VTaTi2O8 (No. 44) by HSE06 (remark: another spin order may be lower) -> total spin moment 2.00 μB/formula unit
CoRuBa2O6 (No. 225) by LDA (remark: another spin order may be lower) -> total spin moment 5.03 μB/formula unit
ZnGaAsS (Pmm2) by r2SCAN -> total spin moment 0.00 μB/formula unit
Ga2MgLi (No. 139) by r2SCAN -> total spin moment 0.00 μB/formula unit
K2NaN (Fm-3m) by r2SCAN -> total spin moment 0.00 μB/formula unit
CrPt8Cu2 (C2/m) by r2SCAN -> total spin moment 0.00 μB/formula unit
Al3Ni2U (No. 191) by r2SCAN -> total spin moment 0.00 μB/formula unit
TiMgBaO4 (No. 9) by PBE -> total spin moment 0.00 μB/formula unit
CaLi2K4SiAs4 (No. 121) by r2SCAN+rVV10 -> total spin moment 0.00 μB/formula unit
Hf5BN4 (No. 87) by r2SCAN -> total spin moment 0.00 μB/formula unit
AuFe2Mn (No. 25) by LDA (VWN) (remark: not the ground state) -> total spin moment 8.51 μB/formula unit
AlInO (No. 74) by r2SCAN -> total spin moment 0.00 μB/formula unit